K3Mo(PO4)2 (P-3m1) was studied in r2SCAN+U, where its electron band mass equals 2.70 m_e.